Computed values

- Ac$_2$MgFeO$_6$ (C2/m): r2SCAN+U electron effective mass at 13° from the normal to the bc plane 0.92 m_0, conduction-band effective mass along b 1.1 m_0, electron effective mass along a direction 13° from [001] 1.4 m_0
- CsKTiS$_3$ (C2/c): r2SCAN+rVV10 effective mass of electrons in the [10$\bar{1}$] direction 2.6 m_0, electron effective mass at 4° from [101] 5.6 m_0